Computed values

C₁₂H₁₇NO₄S (space group P2₁); r²SCAN+rVV10; dNN(H–N) 1.02 Å; dNN(H–O) 1.06 Å; dNN(C–H) 1.08 Å; dNN(C–O) 1.23 Å; dNN(H–S) 1.35 Å; dNN(C–C) 1.39 Å
Ag₂CsP₂Se₆ (space group P1̄); r²SCAN+rVV10; dNN(P–Se) 2.17 Å; dNN(Ag–Se) 2.59 Å; dNN(Cs–Se) 3.64 Å
MgIrB4 (space group Pbam); DFT-r2SCAN; dNN(B–B) 1.68 Å; dNN(Ir–B) 2.18 Å; dNN(Mg–B) 2.55 Å
BaPdGa (space group C2/m); DFT-r2SCAN; dNN(Pd–Ga) 2.48 Å; dNN(Ba–Pd) 3.15 Å
CuCr4RhSe8 (space group F-43m); DFT-r2SCAN; dNN(Cu–Se) 2.39 Å; dNN(Rh–Se) 2.41 Å; dNN(Cr–Se) 2.50 Å
K3Na(BO3)2 (space group P-3m1); DFT-r2SCAN; dNN(B–O) 1.36 Å; dNN(Na–O) 2.43 Å; dNN(K–O) 2.69 Å
NpRhYO₆ (space group P3̄1c); r²SCAN+U; dNN(Rh–O) 2.03 Å; dNN(Np–O) 2.08 Å; dNN(Y–O) 2.28 Å
BaGaAlSe4 (space group P4/nbm); r²SCAN+rVV10; dNN(Al–Se) 2.40 Å; dNN(Ga–Se) 2.42 Å; dNN(Ba–Se) 3.38 Å